Calculated properties

Task: estimate the r²SCAN result for Na₂LaTcO₆ (P2₁).
Answer: cell volume V 259.8 Å³ and number of formula units Z 2

Q: What does r²SCAN+U give for CsFeTiO₄ (P6₃)?
A: The unit cell volume (14 atoms) is 269.4 Å³.

Q: What does r²SCAN give for ordered CdGa₄Sb₄Te₀.₅S₀.₅ (Pm)?
A: The unit cell volume is 580.8 Å³, the number of atoms in the cell is 20 and the volume per atom is 29.04 Å³.

Q: What does PBEsol give for ordered AgCd₀.₅Zn₁.₅Al₀.₅Ga₀.₅S₄ (P1)?
A: The volume of the conventional unit cell (16 atoms) is 330.6 Å³.

Task: estimate the SevenNet-l3i5 (machine-learned potential) result for SrCa₂Sb₂ (P3̄m1).
Answer: unit-cell volume 182.5 Å³ and number of formula units Z 1

Q: What does r²SCAN give for MgCo2Sn (I4/mmm)?
A: The unit cell volume (Z = 2) is 114.6 Å³ and the volume per atom is 14.32 Å³.

Q: What does SevenNet-l3i5 (machine-learned potential) give for SrCO3 (Pnma)?
A: The volume of the conventional unit cell (Z = 4) is 298.7 Å³ and the volume per atom is 14.94 Å³.

Task: estimate the SCAN result for MgRhVO4 (Imma).
Answer: volume of the unit cell (28 atoms) 302.1 Å³

Q: What does r²SCAN give for Li₄UO₅ (I4/m)?
A: The cell volume V (Z = 2) is 198.8 Å³.

Task: estimate the PET-OMAD-S (machine-learned potential) result for WMo₅ (Cmmm).
Answer: volume of the unit cell 184.8 Å³, number of atoms in the cell 12 and volume per atom 15.40 Å³

Task: estimate the r²SCAN+rVV10 result for Tl₂Sc₂USe₆ (C2/m).
Answer: cell volume V (22 atoms) 633.8 Å³ and volume per atom 28.81 Å³

Task: estimate the r²SCAN result for EuAg₂₃MgRh₇F₄₈ (P1).
Answer: unit cell volume (Z = 1) 1095 Å³

Q: What does PBE give for Ti₂Be₂Al (P4/mbm)?
A: The unit cell volume is 131.4 Å³, the number of formula units Z is 2 and the volume per atom is 13.14 Å³.

Task: estimate the MACE-MPA-0 (machine-learned potential) result for In₂Al₂As₃Sb (Amm2).
Answer: volume of the conventional unit cell 444.8 Å³ and number of formula units Z 2

Task: estimate the HSE06 result for Ni₄CuAgAl₆ (C2/m).
Answer: unit cell volume (Z = 2) 305.1 Å³

Task: estimate the r²SCAN result for LiZnSeCl (R3m).
Answer: volume of the unit cell (hexagonal axes) 266.0 Å³ and number of formula units Z 3

Task: estimate the optPBE-vdW result for TeICl (P1).
Answer: unit-cell volume 221.9 Å³ and number of formula units Z 2

Q: What does r²SCAN give for TaCoAu (I4mm)?
A: The cell volume V is 91.02 Å³ and the number of atoms in the cell is 6.

Q: What does r²SCAN+U give for Ni2FeF6 (Pbcn)?
A: The cell volume V is 409.0 Å³ and the number of atoms in the cell is 36.

Task: estimate the PET-OMat-S (machine-learned potential) result for KLiBr₃ (R3̄c).
Answer: cell volume V (hexagonal axes, 30 atoms) 876.0 Å³

Task: estimate the LDA result for rocksalt BaS (Fm3̄m).
Answer: unit cell volume (Z = 4) 250.8 Å³

Task: estimate the r²SCAN result for Si₄C₃Ge (I4̄2m).
Answer: unit cell volume 200.7 Å³ and number of atoms in the cell 16

Q: What does MACE-MPA-0 (machine-learned potential) give for Fe₂Pt₃ (I4/mmm)?
A: The volume of the unit cell is 143.8 Å³, the number of formula units Z is 2 and the volume per atom is 14.38 Å³.

Task: estimate the AM05 result for Tl2CdGeS4 (I-42m).
Answer: volume of the unit cell 393.6 Å³ and number of formula units Z 2

Task: estimate the PBEsol result for AgTi₂As₃ (P4̄m2).
Answer: volume of the unit cell (6 atoms) 100.7 Å³

Task: estimate the PBEsol result for CoRuGeSi (P4mm).
Answer: unit-cell volume (4 atoms) 50.91 Å³ and volume per atom 12.73 Å³

Q: What does PBE+D3(BJ) give for Sb₂Te₂ClI (P3m1)?
A: The unit-cell volume is 196.9 Å³, the number of formula units Z is 1 and the volume per atom is 32.82 Å³.

Q: What does r²SCAN give for ordered Hf₃Mo₀.₅W₀.₅Co₂ (I4/mmm)?
A: The volume of the conventional unit cell (24 atoms) is 392.8 Å³.

Q: What does PBE give for ScNiGe (Pnma)?
A: The unit-cell volume is 188.6 Å³ and the number of atoms in the cell is 12.

Q: What does PBEsol give for CoPSe (P2₁3)?
A: The unit cell volume is 168.2 Å³, the number of atoms in the cell is 12 and the volume per atom is 14.02 Å³.

Q: What does r²SCAN+rVV10 give for K₃La₂AsS₂ (R3̄m)?
A: The unit-cell volume (hexagonal axes) is 924.7 Å³, the number of atoms in the cell is 24 and the volume per atom is 38.53 Å³.

Task: estimate the r²SCAN+rVV10 result for PaOI₃ (C2/m).
Answer: cell volume 732.2 Å³ and number of formula units Z 4